DFT results

At the SevenNet-0 (machine-learned potential) level, orthorhombic HfSiSn2O8 in #71 shows a conventional cell volume of 275.1 Å³ and a number of atoms in the cell of 24.
At the PET-MAD-S 1.6 (machine-learned potential) level, tetragonal ordered InP0.5As0.5 in #115 shows a conventional cell volume (4 atoms) of 108.2 Å³ and a volume per atom of 27.04 Å³.